AlInMgSe4 (space group I-4, no. 82)
functional: r2SCAN+rVV10 and r2SCAN
α_e: 0.674
electron polaron binding energy: 21 meV
electron effective mass including polaronic renormalisation: 0.26 m_0
average ħω_LO: 31 meV

trimagnesium dinitride (Mg3N2) (space group Ia-3, no. 206)
functional: r2SCAN
α_e: 0.621
electron polaron binding energy: 50 meV
electron effective mass including polaronic renormalisation: 0.24 m_0
average ħω_LO: 80 meV

K2C4O2S2·2H2O (space group P21/c, no. 14)
functional: r2SCAN+rVV10 and r2SCAN
α_e: 2.91
electron polaron binding energy: 106 meV
hole–LO-phonon Fröhlich coupling α_h: 3.02
hole polaron binding energy: 109 meV
polaronic hole mass: 1.8 m_0
average ħω_LO: 35 meV

NaSmSe2 (space group R-3m)
functional: r2SCAN+rVV10 and r2SCAN
α_e: 1.74
electron polaron binding energy: 47 meV
electron effective mass including polaronic renormalisation: 0.69 m_0
average ħω_LO: 27 meV